Computed values

With PBE, we obtain for As1 B1 In4 Sb4 (R3m, rhombohedral) a unit cell volume (hexagonal axes) of 943.2 Å³ and a number of formula units Z of 3. Calculations on MgAuIn (P-62m) with PBE yield a unit cell volume of 188.0 Å³, a number of atoms in the cell of 9 and a volume per atom of 20.89 Å³. With HSE06, we obtain for Ge2 Sr1 (P-3m1, trigonal) a unit cell volume of 76.32 Å³ and a number of formula units Z of 1. Calculations on K1 Nb1 Se3 (R3m, rhombohedral) with PBE yield a unit cell volume (hexagonal axes) of 419.9 Å³, a number of formula units Z of 3 and a volume per atom of 28.00 Å³.